Simulation summary

Q: What does DFT (r2SCAN) give for BaPdAuGe2 (P4/nmm)?
A: The shear modulus is 32.1 GPa, the Young's modulus is 85.1 GPa, the Poisson ratio is 0.32, the density is 8.91 g/cm³, the hydrostatic bulk modulus is 80.9 GPa and the universal anisotropy index is 0.63.

Task: estimate the r²SCAN+DMFT at 600 K with a fixed double counting, paramagnetic result for monoclinic Sr$_2$Fe$_2$Ge$_2$N (C2/m, no. 12).
Answer: paramagnet's gap by DMFT 0.0 eV, largest instantaneous local moment along one axis by DMFT 1.97 μB and paramagnet's largest lasting local moment along one axis by DMFT 0.55 μB